{"compound": "MoCo₂", "space_group": "Immm", "system": "biaxially strained by +2% in the (001) plane", "method": "PET-OMat-S (machine-learned potential)", "cell volume per atom [Å3/atom]": 12.5}